We ran DFT (r2SCAN) on orthorhombic Sc$_2$Ni$_4$Zn$_5$ (Fmmm, orthorhombic) and found that its volume of the conventional unit cell is 645.5 Å³, its number of atoms in the cell is 44 and its volume per atom is 14.67 Å³. We ran DFT (LDA) on monoclinic Pd$_4$Pt$_3$Cu$_4$ (C2/m, monoclinic) and found that its volume of the unit cell (22 atoms) is 292.6 Å³ and its volume per atom is 13.30 Å³. When InGa6Sb4As3 (R3m) is calculated with DFT-PBEsol, the conventional cell volume (hexagonal axes, Z = 3) is 1127 Å³. We ran vdW-DF3-opt2 on tetragonal Sr$_2$MgZnN (P4/mmm, tetragonal) and found that its conventional cell volume (Z = 1) is 118.0 Å³. When trigonal MgZn$_7$O$_8$ (P3m1, trigonal) is calculated with DFT (r2SCAN), the unit-cell volume (16 atoms) is 189.0 Å³. When tetragonal Ti$_2$ZrVGe$_2$ (P$\bar{4}$m2, tetragonal) is calculated with hybrid DFT (HSE06), the conventional cell volume is 100.2 Å³, the number of atoms in the cell is 6 and the volume per atom is 16.71 Å³. We ran DFT-PBE on Ta (Im-3m) and found that its volume of the conventional unit cell (2 atoms) is 36.50 Å³ and its volume per atom is 18.25 Å³. When hexagonal Ca$_3$Mg (P6$_3$/mmc, hexagonal) is calculated with MEAM (force field), the cell volume (8 atoms) is 292.2 Å³. When Zr5Mn (C2/m) is calculated with DFT (r2SCAN), the unit cell volume is 260.3 Å³ and the number of atoms in the cell is 12. When rhombohedral Na$_3$AuSe$_2$ (R$\bar{3}$c, rhombohedral) is calculated with WC, the volume of the conventional unit cell (hexagonal axes) is 934.1 Å³, the number of formula units Z is 6 and the volume per atom is 25.95 Å³. When trigonal K$_2$CrO$_2$ (P$\bar{3}$m1, trigonal) is calculated with DFT-PBEsol, the unit cell volume (5 atoms) is 93.48 Å³ and the volume per atom is 18.70 Å³. When monoclinic InAl$_7$Sb$_8$ (C2, monoclinic) is calculated with r2SCAN+rVV10, the unit-cell volume is 1907 Å³, the number of atoms in the cell is 64 and the volume per atom is 29.79 Å³. When tetragonal GaSnBi (I4mm, tetragonal) is calculated with DFT (r2SCAN), the cell volume V (Z = 2) is 161.8 Å³ and the volume per atom is 26.97 Å³. We ran PET-OMat-S (machine-learned potential) on orthorhombic In$_2$TeS (Fmmm, orthorhombic) and found that its conventional cell volume is 981.5 Å³ and its number of atoms in the cell is 32. When orthorhombic SiTeCl$_2$ (Cmcm, orthorhombic) is calculated with hybrid DFT (HSE06), the unit cell volume is 637.1 Å³ and the number of atoms in the cell is 16. We ran DFT (r2SCAN) on triclinic SrBC2Cl (P1) and found that its cell volume V (10 atoms) is 175.8 Å³. When hexagonal Nb$_2$AlN (P6$_3$/mmc, hexagonal) is calculated with r2SCAN+rVV10, the unit cell volume (8 atoms) is 110.9 Å³ and the volume per atom is 13.87 Å³. We ran r2SCAN+rVV10 on cubic mercuric telluride (Pm$\bar{3}$n, cubic) and found that its volume of the unit cell is 524.2 Å³, its number of atoms in the cell is 12 and its volume per atom is 43.68 Å³. When ScSb3Se4Te2 (Pm) is calculated with HSE06+D3(BJ), the conventional cell volume (10 atoms) is 265.4 Å³. When tetragonal Ti$_3$Ru (P4/mmm, tetragonal) is calculated with DFT (r2SCAN), the cell volume is 63.10 Å³ and the number of formula units Z is 1. We ran PET-MAD-S 1.6 (machine-learned potential) on PbGe7 (P3m1) and found that its unit cell volume (8 atoms) is 202.3 Å³ and its volume per atom is 25.29 Å³. We ran r2SCAN+rVV10 on tetragonal PdCr(NH$_3$)$_4$O$_4$ (I4$_1$/amd, tetragonal) and found that its unit cell volume is 797.3 Å³ and its number of formula units Z is 4. When LaRhPtGa2 (P4/nmm) is calculated with DFT (r2SCAN), the conventional cell volume is 191.3 Å³, the number of formula units Z is 2 and the volume per atom is 19.13 Å³. When cubic Ba$_2$ZnAmO$_6$ (Fm$\bar{3}$m, cubic) is calculated with DFT (r2SCAN), the conventional cell volume is 580.8 Å³ and the number of atoms in the cell is 40. When HfIrCoAl (F-43m) is calculated with DFT-PBEsol, the unit cell volume (Z = 4) is 232.3 Å³. When orthorhombic copper thiochromite (Cmmm, orthorhombic) is calculated with DFT-PBE, the conventional cell volume is 231.8 Å³ and the number of atoms in the cell is 14. When tetragonal TiBi (P4/nmm, tetragonal) is calculated with DFT (r2SCAN), the cell volume (Z = 2) is 100.8 Å³. We ran PET-OMAD-S (machine-learned potential) on monoclinic Ta$_3$WC$_2$N$_2$ (Cm, monoclinic) and found that its unit cell volume is 171.5 Å³ and its number of atoms in the cell is 16. We ran DFT (r2SCAN) on orthorhombic Sr$_2$Tl$_2$NP (Pmmm, orthorhombic) and found that its unit cell volume (Z = 1) is 168.5 Å³ and its volume per atom is 28.08 Å³. We ran hybrid DFT (HSE06) on PbO2 (C2/m) and found that its volume of the unit cell (Z = 6) is 264.8 Å³. We ran MACE-MPA-0 (machine-learned potential) on Ti6C3O2 (C2/m) and found that its conventional cell volume is 241.4 Å³ and its number of atoms in the cell is 22. We ran MACE-MPA-0 (machine-learned potential) on La2ScInO6 (P21/c) and found that its cell volume is 279.7 Å³, its number of formula units Z is 2 and its volume per atom is 13.98 Å³.